Calculated properties

RbK5S3 (Imm2) | DFT (r2SCAN) | unit cell volume (Z = 2) 625.5 Å³
Zr2Nb2C3N (R-3m) | DFT (r2SCAN) | unit cell volume (hexagonal axes, 24 atoms) 285.1 Å³ | volume per atom 11.88 Å³
orthoferrite SmFeO3 (Pnma) | PBE+D3 | volume of the conventional unit cell (Z = 4) 233.0 Å³
YLu5Ru4Ni2 (I4/mmm) | DFT (r2SCAN) | cell volume V (Z = 2) 437.1 Å³
rhombohedral KNbO3 (R3m) | LAK | cell volume (hexagonal axes, 15 atoms) 200.8 Å³
CSi4 (I4_1/amd) | HSEsol | cell volume V (20 atoms) 309.7 Å³
ZrNbRu2 (P4/mmm) | PET-OMat-S (machine-learned potential) | unit cell volume (4 atoms) 66.98 Å³ | volume per atom 16.75 Å³
Cr2GaC (P6_3/mmc) | vdW-DF2 | unit cell volume (8 atoms) 96.96 Å³
Ga5P4Sb (I-4) | PET-OMat-S (machine-learned potential) | unit cell volume 448.2 Å³ | number of formula units Z 2
Ti6C3N (C2) | PET-OMAD-S (machine-learned potential) | unit cell volume 234.2 Å³ | number of atoms in the cell 20 | volume per atom 11.71 Å³
CdHg3TeSSe2 (Amm2) | Stillinger-Weber (force field) | unit cell volume 457.4 Å³ | number of formula units Z 2
Cs24Cr7MoO28 (P1) | hybrid DFT (HSE06) | volume of the unit cell (Z = 1) 1432 Å³ | volume per atom 23.87 Å³